Computed values

cubic Ta₄C₃N (Pm3̄m) / DFT-r2SCAN (remark: has imaginary modes; without LO-TO splitting) / highest zone-center phonon: 619 cm-1
tetragonal InGaAs₂(001) [zincblende (100)] with a rhombohedral LiRhO₂(101̄4) overlayer / r2SCAN+rVV10 with HSE06 band edges / valence offset (film less substrate): -1.32 eV / conduction offset (film less substrate): 1.50 eV
monoclinic IrPTe (P2₁/c) / DFT-r2SCAN / volume: 19.3 Å³/atom
I4/mmm La2BiO2(101) on F-43m InP(110) / r2SCAN+rVV10 (remark: this method failed a lab check: work of separation) / work of separation: 0.754 J/m²
tetragonal In₂Y₅Ge (I4/mcm) / DFT-r2SCAN / electrons outside the atoms per formula unit: 0.25
CsPrP4O12 (P21) / DFT-r2SCAN / electron effective mass: 0.58 m_e
amorphous In₂O₃, Al-on-In substitution (Al_{In}) / DFT-HSE06 (remark: this method missed its lab check; a learned potential made the glass; often inside a band) / standard deviation over sites of the vertical level above valence band (charge +1 to 0): 0.20 eV
CaGeO3 wollastonite (P-1) / DFT-r2SCAN / elastic constant (C11): 172 GPa / elastic constant (C12): 48.4 GPa / elastic constant (C13): 49.0 GPa / elastic constant (C22): 161 GPa / elastic constant (C23): 61.6 GPa / elastic constant (C33): 147 GPa